First-principles data

formula & space group & system & method & remark & result \\
\hline
orthorhombic TaCaBaN$_{3}$ & Cmcm, No. 63 & holes & r²SCAN with spin–orbit coupling & - & thermoelectric power (TEP) at 900 K with doping of 1e+18 per cubic centimetre 807 μV K⁻¹; thermoelectric power (TEP) at 900 K with doping of 1e+19 per cubic centimetre 609 μV K⁻¹; thermoelectric power (TEP) at 900 K with doping of 1e+20 per cubic centimetre 411 μV K⁻¹; thermoelectric power (TEP) at 900 K with doping of 1e+21 per cubic centimetre 216 μV K⁻¹ \\
half-Heusler IrTiAs & - & - & r2SCAN & - & Fröhlich electron-phonon coupling parameter for holes 0.326; stabilisation energy of the hole polaron 11 meV; polaron mass for holes 0.82 m₀; ⟨ħω_LO⟩ 34 meV \\
tetragonal ZrNaRb$_{2}$OF$_{5}$ & I4mm, No. 107 & - & SevenNet-l3i5+D3(BJ) (machine-learned potential) & - & bulk modulus B$_{0}$ 39 GPa \\
tetragonal Zn$_{4}$RhBa$_{2}$ & I4/mmm, No. 139 & - & r2SCAN & - & C$_{abs}$/V of a small sphere in water (400–700 nm) 22 μm²/μm³; C$_{abs}$/V of a small sphere in water (700–1350 nm) 9.1 μm²/μm³ \\
NiRe2O8 & P-3m1 & sheet, 2 layers & rVV10 & - & cleavage energy 0.48 J m-2 \\
orthorhombic SnNi$_{2}$Y$_{2}$ & Cmmm, No. 65 & - & r2SCAN & - & calculated band-gap energy 0.00 eV \\
monoclinic Bi$_{4}$SeS$_{5}$ & C2/m, No. 12 & (001)-oriented surface, terminated by a half layer of S, with S and Bi beneath & r²SCAN+rVV10 & - & vertical relaxation of surface sulfur (negative towards the centre of the slab) 0.09 Å \\
tetragonal PtPd$_{2}$Rh & P4/mmm, No. 123 & - & r2SCAN & - & rhodium electric field gradient (V$_{zz}$) -1.01 ×10²¹ V/m²; EFG asymmetry (Rh) 0.00 \\
monoclinic Zn$_{3}$Co$_{2}$La$_{2}$ & C2/m, No. 12 & - & r2SCAN & - & per-atom electron population of the occupied La(5d) states 2.7; occupied La 5d band centre relative to E$_{F}$ -2.02 eV; per-atom electron population of the occupied La(4f) states 0.2; occupied La 4f band centre relative to E$_{F}$ -1.38 eV; per-atom electron population of the occupied Co(3d) states 7.9; occupied Co 3d band centre relative to E$_{F}$ -1.96 eV \\
orthorhombic Al$_{9}$Pd$_{2}$Ba$_{3}$ & Immm, No. 71 & - & r2SCAN & metallic, and in good metals electrons carry most of the heat & bulk-to-shear modulus ratio 1.42; longitudinal sound velocity 4.91 km/s; shear wave velocity 2.96 km/s; mean acoustic wave velocity 3.27 km/s; Debye temperature θ$_{D}$ 339 K; amorphous limit of the lattice thermal conductivity 0.73 W/(m·K) \\
monoclinic (H$_{3}$O)Al(H$_{5}$O$_{2}$)F$_{5}$·2H$_{2}$O & Pc, No. 7 & - & r²SCAN+rVV10 & - & per-atom electron population of the occupied F(2p) states 5.7; normalized first moment of the occupied F 2p projected density of states about the VBM -2.07 eV \\
tetragonal Li$_{2}$Ca$_{2}$SeTeF$_{2}$ & P4mm, No. 99 & - & SevenNet-0 (machine-learned potential) & - & bulk modulus B$_{0}$ 46 GPa \\